Within Meep, on r2SCAN+rVV10 with the gap of HSE06, In3GaSb4 (space group P-43m) is found to have a WGP extinction ratio at 365 nm of 38.1 dB and a wire-grid transmission for the passed polarisation at 365 nm of 60 %.
Within PBE0, columbite Nb<sub>2</sub>CoO<sub>6</sub> is found to have a spin contribution to the Co magnetic moment of 2.63 Bohr magnetons.
Ta<sub>2</sub>O<sub>5</sub> (space group Pmmn) (at a temperature of 300 K) was studied in r2SCAN, where its median speed of heat-carrying phonons along the highest-κ direction equals 4.6 km/s and its τ<sub>median</sub> of heat carriers along the axis of largest κ equals 2.2 ps.
The (010) surface of Al<sub>9</sub>Co<sub>2</sub> (space group P2<sub>1</sub>/c) (Al-terminated, with Al beneath) was studied in r2SCAN, where its surface relaxation Δz of the outer Al atoms (relative to the slab center, outward positive) equals -0.66 Å.